Calculated properties

HSE06 + SOC predicts that holes in orthorhombic Zr2SrBaO6 in Cmmm, no. 65 has a Seebeck coefficient at 300 K (doping 1e+18 per cm³) of 650 μV/K, a Seebeck coefficient at 300 K (doping 1e+19 per cm³) of 453 μV/K, a Seebeck coefficient at 300 K (doping 1e+20 per cm³) of 269 μV/K and a Seebeck coefficient at 300 K (doping 1e+21 per cm³) of 131 μV/K.
r²SCAN + SOC gives holes in rhombohedral Nb3TaLi4O12 in R3, no. 146 a Seebeck coefficient at 300 K (doping 1e+18 per cm³) of 736 μV/K, a Seebeck coefficient at 300 K (doping 1e+19 per cm³) of 538 μV/K, a Seebeck coefficient at 300 K (doping 1e+20 per cm³) of 346 μV/K and a Seebeck coefficient at 300 K (doping 1e+21 per cm³) of 184 μV/K.
r²SCAN + SOC predicts that electrons in BaHfF6 in Cmme has a Seebeck coefficient at 300 K (doping 1e+18 per cm³) of -658 μV/K, a Seebeck coefficient at 300 K (doping 1e+19 per cm³) of -460 μV/K, a Seebeck coefficient at 300 K (doping 1e+20 per cm³) of -271 μV/K and a Seebeck coefficient at 300 K (doping 1e+21 per cm³) of -121 μV/K.
HSE06 + SOC gives holes in triclinic Zn6VO16P3 in P1, no. 1 (remark: The holes are so heavy that they may hop rather than move in bands, which the calculation assumes) a Seebeck coefficient at 300 K (doping 1e+18 per cm³) of 714 μV/K, a Seebeck coefficient at 300 K (doping 1e+19 per cm³) of 516 μV/K, a Seebeck coefficient at 300 K (doping 1e+20 per cm³) of 319 μV/K and a Seebeck coefficient at 300 K (doping 1e+21 per cm³) of 133 μV/K.
HSE06 + SOC predicts that holes in orthorhombic GaSc3O6 in Cmc2_1, no. 36 has a Seebeck coefficient at 300 K (doping 1e+18 per cm³) of 579 μV/K, a Seebeck coefficient at 300 K (doping 1e+19 per cm³) of 382 μV/K, a Seebeck coefficient at 300 K (doping 1e+20 per cm³) of 195 μV/K and a Seebeck coefficient at 300 K (doping 1e+21 per cm³) of 83 μV/K.
r²SCAN + SOC predicts that negative charge carriers (e⁻) in rhombohedral SnAg4P10 in R3m, no. 160 (remark: The undoped crystal's own electrons and holes change the coefficient by 10 μV/K or more up to 10¹⁹ per cm³ at 300 K, up to 10²⁰ at 600 K and up to 10²⁰ at 900 K, and the second set's often at heavier doping and lower temperature too. Those values, of which some even have their sign reversed, hang on the overlap, and on giving electrons and holes the same relaxation time. r2SCAN can close a real gap. HSE06 gives these bands no gap) has a Seebeck coefficient at 300 K (doping 1e+18 per cm³) of 3 μV/K, a Seebeck coefficient at 300 K (doping 1e+19 per cm³) of 1 μV/K, a Seebeck coefficient at 300 K (doping 1e+20 per cm³) of -25 μV/K and a Seebeck coefficient at 300 K (doping 1e+21 per cm³) of -24 μV/K.
HSE06 + SOC gives holes in norsethite barium magnesium carbonate in R-3c, no. 167 a Seebeck coefficient at 300 K (doping 1e+18 per cm³) of 624 μV/K, a Seebeck coefficient at 300 K (doping 1e+19 per cm³) of 426 μV/K, a Seebeck coefficient at 300 K (doping 1e+20 per cm³) of 234 μV/K and a Seebeck coefficient at 300 K (doping 1e+21 per cm³) of 80 μV/K.
HSE06 + SOC gives negative charge carriers (e⁻) in tetragonal In2CuAgTe4 in I-42m, no. 121 a Seebeck coefficient at 300 K (doping 1e+18 per cm³) of -173 μV/K, a Seebeck coefficient at 300 K (doping 1e+19 per cm³) of -90 μV/K and a Seebeck coefficient at 300 K (doping 1e+20 per cm³) of -49 μV/K.